First-principles data

r2SCAN meta-GGA gives Mg4PdAu3 (R-3m) an electric field gradient Vzz at Pd of -0.37 ×10²¹ V/m², a Pd quadrupolar asymmetry parameter ηQ of 0.00, a magnitude of e²qQ/h at the Pd site of 5.87 MHz and a highest-frequency Pd NQR line of 1.76 MHz. r2SCAN meta-GGA predicts that NbNiRh2 (P4/mmm, no. 123) has an electric field gradient Vzz at Nb of -0.74 ×10²¹ V/m², a Nb quadrupolar asymmetry parameter ηQ of 0.00, a magnitude of e²qQ/h at the Nb site of 5.71 MHz, a highest-frequency Nb NQR line of 0.952 MHz, an electric field gradient Vzz at Ni of -1.30 ×10²¹ V/m² and a Ni quadrupolar asymmetry parameter ηQ of 0.00. r²SCAN+U gives Rb2NaCeF6 (I4/m) an electric field gradient Vzz at Rb of -3.70 ×10²¹ V/m², a Rb quadrupolar asymmetry parameter ηQ of 0.00, a magnitude of e²qQ/h at the Rb site of 12.0 MHz, a highest-frequency Rb NQR line of 5.98 MHz, an electric field gradient Vzz at Na of 0.118 ×10²¹ V/m² and a Na quadrupolar asymmetry parameter ηQ of 0.00. r²SCAN+rVV10 gives C14H17NO5 (P21, no. 4) an electric field gradient Vzz at N of -3.23 ×10²¹ V/m², a N quadrupolar asymmetry parameter ηQ of 0.11, a magnitude of e²qQ/h at the N site of 1.60 MHz and a highest-frequency N NQR line of 1.24 MHz.